DFT results

BaEu2Ti2O7 (space group I4/mmm) by r2SCAN => shortest Ti–O distance 1.96 Å, shortest Eu–O distance 2.37 Å, shortest Ba–O distance 2.79 Å
Na₂PbCdTe₄ (space group I-4, tetragonal) by r2SCAN+rVV10 => shortest Cd–Te distance 2.81 Å, shortest Pb–Te distance 2.85 Å, shortest Na–Te distance 3.04 Å
LaY₃Pd₄ (space group Pm, monoclinic) by r2SCAN => shortest La–Pd distance 2.90 Å, shortest Y–Pd distance 2.90 Å, minimum Pd–Pd interatomic distance 2.93 Å
SrRh₆Sn₆ (space group Immm, orthorhombic) by r2SCAN => shortest Rh–Sn distance 2.69 Å, minimum Sn–Sn interatomic distance 2.80 Å, shortest Sr–Sn distance 2.97 Å
K₃PO₃S (space group R3c, rhombohedral) by r2SCAN => shortest P–O distance 1.54 Å, shortest P–S distance 2.12 Å, shortest K–O distance 2.70 Å
La₆NiPt₂ (space group P2₁/c, monoclinic) by r2SCAN => shortest La–Ni distance 2.69 Å, shortest La–Pt distance 2.94 Å
La8RhPd2 (space group C2/m) by r2SCAN => shortest La–Rh distance 2.78 Å, shortest La–Pd distance 3.03 Å
Sr₂GaSi₃ (space group Fmmm, orthorhombic) by r2SCAN => minimum Si–Si interatomic distance 2.35 Å, shortest Ga–Si distance 2.40 Å, shortest Sr–Si distance 3.32 Å, shortest Sr–Ga distance 3.35 Å
Ba₆Ca₆Mg(CO₃)₁₃ (space group R3, rhombohedral) by r2SCAN => shortest C–O distance 1.28 Å, shortest Mg–O distance 2.05 Å, shortest Ca–O distance 2.35 Å, shortest Ba–O distance 2.67 Å
LaB12H12 (space group P31c) by r2SCAN => shortest B–H distance 1.20 Å, shortest La–H distance 2.48 Å
Rb₃SbSe₄ (space group Pnma, orthorhombic) by r2SCAN+rVV10 => shortest Sb–Se distance 2.48 Å, shortest Rb–Se distance 3.32 Å
MgPt₂In₂ (space group Pmmn, orthorhombic) by r2SCAN => shortest Pt–In distance 2.74 Å, shortest Mg–Pt distance 2.75 Å
Hf₅VSb₂ (space group I4/mcm, tetragonal) by r2SCAN => shortest Hf–V distance 2.77 Å, minimum Hf–Hf interatomic distance 2.78 Å, shortest Hf–Sb distance 2.88 Å
LuP₃O₉ (space group Cc, monoclinic) by r2SCAN => shortest P–O distance 1.48 Å, shortest Lu–O distance 2.17 Å
C2H2N4O12 (space group P21/c) by r2SCAN+rVV10 => shortest C–H distance 1.09 Å, shortest N–O distance 1.19 Å, shortest C–O distance 1.40 Å
Ta5Nb4Ir (space group P4/mmm) by r2SCAN => shortest Ta–Ir distance 2.79 Å, shortest Ta–Nb distance 2.83 Å